Computed values

| crystal | space group | case | theory | result |
|---|---|---|---|---|
| SrCaYBiO6 | P-1 | electrons | HSE06 with spin–orbit coupling | Seebeck coefficient at 900 K (doping 1e+18 per cm³) -678 μV/K; Seebeck coefficient at 900 K (doping 1e+19 per cm³) -480 μV/K; Seebeck coefficient at 900 K (doping 1e+20 per cm³) -290 μV/K; Seebeck coefficient at 900 K (doping 1e+21 per cm³) -130 μV/K |
| In4CdP4S | R3m | conduction-band electrons | r2SCAN with spin–orbit coupling | Seebeck coefficient at 900 K (doping 1e+18 per cm³) -345 μV/K; Seebeck coefficient at 900 K (doping 1e+19 per cm³) -168 μV/K; Seebeck coefficient at 900 K (doping 1e+20 per cm³) -65 μV/K |
| Ba2TeSe | R-3m | hole carriers | r2SCAN with spin–orbit coupling | Seebeck coefficient at 900 K (doping 1e+18 per cm³) 670 μV/K; Seebeck coefficient at 900 K (doping 1e+19 per cm³) 473 μV/K; Seebeck coefficient at 900 K (doping 1e+20 per cm³) 286 μV/K; Seebeck coefficient at 900 K (doping 1e+21 per cm³) 136 μV/K |
| CaP3 | P-1 | holes | HSE06 with spin–orbit coupling | Seebeck coefficient at 900 K (doping 1e+18 per cm³) -30 μV/K; Seebeck coefficient at 900 K (doping 1e+19 per cm³) 234 μV/K; Seebeck coefficient at 900 K (doping 1e+20 per cm³) 219 μV/K; Seebeck coefficient at 900 K (doping 1e+21 per cm³) 80 μV/K |